First-principles data

When YbAgGa₂ (Pnma) is calculated with r²SCAN, the volume of the conventional unit cell (16 atoms) is 306.6 Å³ and the volume per atom is 19.16 Å³. We ran r²SCAN on NaPbF₃ (R3c) and found that its volume of the conventional unit cell (hexagonal axes, 30 atoms) is 474.0 Å³. We ran r²SCAN on NbRhCo₄ (F4̄3m) and found that its volume of the unit cell (24 atoms) is 297.2 Å³ and its volume per atom is 12.38 Å³. When InGaNAs (R3m) is calculated with LDA, the unit cell volume (hexagonal axes) is 446.1 Å³, the number of formula units Z is 6 and the volume per atom is 18.59 Å³. When PbSi₃ (P2/m) is calculated with CHGNet 0.3.0 (machine-learned potential) (remark: doubtful: it relaxed to a cell whose proportions differ from the given one's by over 8%), the cell volume V is 198.2 Å³ and the number of atoms in the cell is 8. When AgInSnTe₃Se (P1) is calculated with MACE-MPA-0+D3(BJ) (machine-learned potential), the cell volume is 223.5 Å³ and the number of atoms in the cell is 7. We ran LDA on NbAg₄ (I4/m) and found that its volume of the unit cell is 163.1 Å³ and its number of formula units Z is 2. We ran r²SCAN on Ir2TaGa (I4/mmm) and found that its unit cell volume is 119.8 Å³ and its number of formula units Z is 2. When SiTe (P3̄m1) is calculated with r2SCAN+rVV10, the volume of the unit cell is 206.3 Å³ and the number of atoms in the cell is 8. We ran GGA-PBEsol on Ba₅Ga (P4/mmm) and found that its unit cell volume (6 atoms) is 291.9 Å³. We ran vdW-DF-cx on IrRuNiAl₃ (P3m1) and found that its volume of the conventional unit cell (6 atoms) is 77.96 Å³. We ran r2SCAN+D3(BJ)-ATM on Cu5Si (Cmmm) and found that its unit cell volume (Z = 2) is 137.0 Å³. We ran vdW-DF3-opt2 on WO₂Br₂ (Cc) and found that its cell volume V is 445.2 Å³ and its number of formula units Z is 4. We ran r²SCAN on CsTaS₄ (Cm) and found that its unit cell volume is 1904 Å³ and its number of formula units Z is 8. We ran GGA-PBE on WSi₂ (P6/mmm) and found that its volume of the conventional unit cell (3 atoms) is 41.85 Å³. We ran optB86b-vdW on ZrAsTe (P4/nmm) and found that its unit cell volume (6 atoms) is 139.7 Å³.